Calculated properties

Task: estimate the r2SCAN result for L21 SnNi₂Sc.
Answer: unit cell volume 239.5 Å³, number of formula units Z 4 and volume per atom 14.97 Å³

Task: estimate the PBEsol result for Sc₂La₂Si₃ in P6̄m2.
Answer: unit cell volume (7 atoms) 196.6 Å³

Task: estimate the r2SCAN result for Cs2Np2O7 in I4/mmm.
Answer: unit cell volume (Z = 2) 422.8 Å³

Q: What does SCAN give for PdBaGe₃ in I4mm?
A: The unit cell volume (Z = 2) is 214.8 Å³ and the volume per atom is 21.48 Å³.

Task: estimate the HSE06 result for MgHfO3 in R-3.
Answer: unit cell volume (hexagonal axes, 30 atoms) 341.1 Å³

Q: What does r2SCAN+rVV10 give for Al₂BeSe₄ in P4̄2m?
A: The unit cell volume (7 atoms) is 153.9 Å³.

Q: What does PBE+D3(BJ) give for BiPrSe₂Cl₂ in P4mm?
A: The unit cell volume (6 atoms) is 145.6 Å³.

Q: What does PBEsol give for Al₄AgNi₂Rh in P4/mmm?
A: The unit cell volume (Z = 1) is 105.2 Å³.